Simulation summary

- SrIrIn2 (Cmcm): r²SCAN highest phonon frequency 171 cm-1, mean phonon frequency 106 cm-1, Debye temperature of the mean phonon frequency 204 K, widest phonon gap 0 cm-1, zero point energy 19.8 meV/atom, isochoric specific heat at 298 K 0.191 J/(g K)
- BaAl2Te2Se2 (Cccm): r²SCAN+rVV10 highest phonon frequency 410 cm-1, mean phonon frequency 162 cm-1, Debye temperature of the mean phonon frequency 311 K, widest phonon gap 70 cm-1, zero point energy 30.2 meV/atom, isochoric specific heat at 298 K 0.269 J/(g K)
- CaAl2O4 (P21/c): r²SCAN highest phonon frequency 934 cm-1, highest longitudinal phonon frequency at gamma 934 cm-1, mean phonon frequency 440 cm-1, Debye temperature of the mean phonon frequency 844 K, widest phonon gap 35 cm-1, zero point energy 81.9 meV/atom
- Y2Cr2C3 (C2/m): r²SCAN highest phonon frequency 703 cm-1, mean phonon frequency 343 cm-1, Debye temperature of the mean phonon frequency 657 K, widest phonon gap 33 cm-1, zero point energy 63.7 meV/atom, isochoric specific heat at 298 K 0.428 J/(g K)
- BaIn4F12 (Im-3m): r²SCAN (remark: has imaginary modes; may be too low, without LO-TO splitting) highest phonon frequency 414 cm-1
- AuGaS2 (Cc): r²SCAN highest phonon frequency 404 cm-1, highest longitudinal phonon frequency at gamma 401 cm-1, mean phonon frequency 199 cm-1, Debye temperature of the mean phonon frequency 381 K, widest phonon gap 57 cm-1, zero point energy 37.0 meV/atom
- Ba2UO2(PO4)2 (P-1): r²SCAN highest phonon frequency 1165 cm-1, highest longitudinal phonon frequency at gamma 1165 cm-1, mean phonon frequency 418 cm-1, Debye temperature of the mean phonon frequency 802 K, widest phonon gap 170 cm-1, zero point energy 77.8 meV/atom
- In2Te2Se (Cc): r²SCAN+rVV10 highest phonon frequency 235 cm-1, highest longitudinal phonon frequency at gamma 235 cm-1, mean phonon frequency 113 cm-1, Debye temperature of the mean phonon frequency 217 K, widest phonon gap 44 cm-1, zero point energy 21.0 meV/atom